When Ni3Sn (space group Pmmn) is calculated with the RPA on formation and cohesion (on r²SCAN's orbitals), the RPA cohesive energy is 4.22 eV per atom.
When Y2AsS (space group R-3m) is calculated with the RPA on formation and cohesion (on r²SCAN's orbitals), the RPA cohesive energy is 5.55 eV per atom.
When A15 Mo3Sn (space group Pm-3n) is calculated with the RPA on formation and cohesion (on r²SCAN's orbitals), the RPA cohesive energy is 5.61 eV per atom.
We ran the RPA on formation and cohesion (on r²SCAN's orbitals) on HfBe5 (space group P6/mmm) and found that its RPA cohesive energy is 3.94 eV per atom and its ΔEf^RPA is -0.22 eV per atom.
When LiMgSbO4 (space group Imma) is calculated with the RPA on formation and cohesion (on r²SCAN's orbitals), the RPA cohesive energy is 4.41 eV per atom and the ΔEf^RPA is -2.21 eV per atom.
When TiRh4Al3 (space group P4/mmm) is calculated with the RPA on formation and cohesion (on r²SCAN's orbitals), the RPA cohesive energy is 5.65 eV per atom.